{"compound": "Al2HfMn", "space_group": "P4/mmm, tetragonal", "method": "DFT (r2SCAN)", "net magnetization [μB/atom]": 0.00}
{"compound": "FeTe (iron(II) telluride)", "space_group": "P63/mmc, hexagonal", "method": "DFT (r2SCAN)", "net magnetization [μB/atom]": 1.40}
{"compound": "Be4C3Zr", "space_group": "R-3m, rhombohedral", "method": "DFT (r2SCAN)", "net magnetization [μB/atom]": 0.00}
{"compound": "VSbO4", "space_group": "I41md", "method": "DFT (r2SCAN)", "net magnetization [μB/atom]": 0.33}
{"compound": "AsBiCrO6", "space_group": "C2, monoclinic", "method": "r²SCAN+U", "net magnetization [μB/atom]": 0.00}
{"compound": "S2Sc3", "space_group": "R-3m, rhombohedral", "method": "DFT (r2SCAN)", "net magnetization [μB/atom]": 0.17}
{"compound": "Mg8MoCd7GaSn15As32", "space_group": "P1", "method": "r²SCAN+rVV10", "remark": "the magnetic order is undecided", "net magnetization [μB/atom]": 0.02}
{"compound": "Ce3PuRb3S8", "space_group": "R-3m, rhombohedral", "method": "r²SCAN+rVV10", "net magnetization [μB/atom]": 0.47}
{"compound": "LiUI6", "space_group": "P-31m", "method": "r²SCAN+rVV10", "net magnetization [μB/atom]": 0.00}
{"compound": "Au2IrY8", "space_group": "C2/m, monoclinic", "method": "DFT (r2SCAN)", "net magnetization [μB/atom]": 0.00}
{"compound": "Sr2AmSbO6", "space_group": "P21/c", "method": "DFT (r2SCAN)", "net magnetization [μB/atom]": 0.60}
{"compound": "K12PoS29Ti12", "space_group": "P1, triclinic", "method": "r²SCANh", "net magnetization [μB/atom]": 0.00}
{"compound": "Cl6InMgTi", "space_group": "P312, trigonal", "method": "optB86b-vdW", "net magnetization [μB/atom]": 0.11}
{"compound": "Ag3F6Fr", "space_group": "P1, triclinic", "method": "DFT (r2SCAN)", "net magnetization [μB/atom]": 0.00}
{"compound": "Na2AuCoO4", "space_group": "Pm", "system": "at 6 GPa", "method": "vdW-DF-C09", "net magnetization [μB/atom]": 0.00}
{"compound": "BrGaTe", "space_group": "Pmn21, orthorhombic", "method": "HSE06+D3", "net magnetization [μB/atom]": 0.00}
{"compound": "CuMgO10Se4", "space_group": "P-1, triclinic", "method": "r²SCAN+U+rVV10", "net magnetization [μB/atom]": 0.00}
{"compound": "Ir2MnTa", "space_group": "I4/mmm, tetragonal", "method": "DFT (r2SCAN)", "net magnetization [μB/atom]": 0.00}
{"compound": "TiVO4", "space_group": "Pmmm", "method": "DFT (r2SCAN)", "net magnetization [μB/atom]": 0.17}
{"compound": "GdO2", "space_group": "P42/mnm, tetragonal", "method": "PBEsol+SOC", "net magnetization [μB/atom]": 1.99}
{"compound": "NaEu(CO3)2", "space_group": "Pmc21", "method": "DFT (r2SCAN)", "net magnetization [μB/atom]": 0.60}
{"compound": "Cu2O2Tl", "space_group": "Imma, orthorhombic", "method": "DFT (r2SCAN)", "net magnetization [μB/atom]": 0.00}
{"compound": "diopside (calcium magnesium metasilicate)", "method": "DFT (r2SCAN)", "net magnetization [μB/atom]": 0.00}
{"compound": "BiFeO6PbTi", "space_group": "Imm2, orthorhombic", "method": "r²SCAN+U", "net magnetization [μB/atom]": 0.00}
{"compound": "Pt4Rh9Ti11", "space_group": "Cmmm, orthorhombic", "method": "DFT (r2SCAN)", "net magnetization [μB/atom]": 0.06}
{"compound": "Al4Pt3Si4", "space_group": "Ibam, orthorhombic", "method": "DFT (r2SCAN)", "net magnetization [μB/atom]": 0.00}
{"compound": "Ti5TaSn2", "space_group": "I4/mmm", "method": "DFT (r2SCAN)", "net magnetization [μB/atom]": 0.16}
{"compound": "CdF6Rh", "space_group": "R-3, rhombohedral", "method": "DFT (PBEsol)", "net magnetization [μB/atom]": 0.12}
{"compound": "AsNi5", "space_group": "Cmmm, orthorhombic", "method": "DFT (PBEsol)", "net magnetization [μB/atom]": 0.04}
{"compound": "AgAlO4Zn2", "space_group": "I-42m, tetragonal", "method": "DFT (r2SCAN)", "net magnetization [μB/atom]": 0.00}
{"compound": "Fe11Hf8Ti", "space_group": "I4/m, tetragonal", "method": "DFT (PBE)", "net magnetization [μB/atom]": 0.26}
{"compound": "Ca2MoO5", "space_group": "C2, monoclinic", "method": "hybrid DFT (HSE06)", "net magnetization [μB/atom]": 0.00}